PET-MAD-S 1.6+D3(BJ) (machine-learned potential) gives CsKRb3F5 [Cm] a volume of the conventional unit cell of 441.6 Å³ and a number of atoms in the cell of 20.
PET-OMAD-S (machine-learned potential) gives hexagonal Zr₂S [P6₃/mmc, #194] a volume of the conventional unit cell (6 atoms) of 118.1 Å³.
PBE predicts that monoclinic In₂Al₂AsPSb₂ [Pm, #6] has a volume of the conventional unit cell of 230.9 Å³, a number of atoms in the cell of 8 and a volume per atom of 28.87 Å³.
r2SCAN+U predicts that LiMnCl4 [Fdd2] has a volume of the conventional unit cell of 1040 Å³, a number of atoms in the cell of 48 and a volume per atom of 21.67 Å³.
r2SCAN predicts that hexagonal SrCaGa₂Al₂ [P6̄m2, #187] has a volume of the conventional unit cell (6 atoms) of 151.8 Å³.
r2SCAN gives rhombohedral LiCr(CO₃)₂ [R3̄, #148] a volume of the conventional unit cell (hexagonal axes, Z = 3) of 270.6 Å³.
r2SCAN gives rhombohedral Co₄Ge₃Si [R3, #146] a volume of the conventional unit cell (hexagonal axes) of 278.6 Å³ and a number of formula units Z of 3.
SevenNet-0 (machine-learned potential) predicts that rhombohedral Eu₄SeTe₃ [R3̄m, #166] has a volume of the conventional unit cell (hexagonal axes, 24 atoms) of 818.8 Å³.
r2SCAN predicts that Na2CO3 [P63/mmc] has a volume of the conventional unit cell of 144.5 Å³, a number of formula units Z of 2 and a volume per atom of 12.04 Å³.
r2SCAN predicts that monoclinic CsNdP₄O₁₂ [P2₁/c, #14] has a volume of the conventional unit cell (72 atoms) of 1029 Å³.
CHGNet 0.3.0 (machine-learned potential) predicts that orthorhombic VW [Cmmm, #65] has a volume of the conventional unit cell (Z = 2) of 59.66 Å³.
PET-OMAD-S+D3(BJ) (machine-learned potential) predicts that rhombohedral TiAsPS₆ [R3, #146] has a volume of the conventional unit cell (hexagonal axes, 27 atoms) of 545.5 Å³.
PBEsol+D3(BJ)-ATM+SOC gives vacancy-ordered double perovskite Cs₂SnBr₆ [Fm3̄m, #225] a volume of the conventional unit cell (Z = 4) of 1167 Å³.
r2SCAN+rVV10 predicts that rhombohedral Sr₂PbUS₆ [R3, #146] has a volume of the conventional unit cell (hexagonal axes) of 830.7 Å³ and a number of formula units Z of 3.
r2SCAN predicts that Be2GeSiN4 [Pc] has a volume of the conventional unit cell of 140.0 Å³, a number of formula units Z of 2 and a volume per atom of 8.750 Å³.
PBEsol gives PdNi5Te4Se4 [Imm2] a volume of the conventional unit cell of 545.8 Å³ and a number of formula units Z of 2.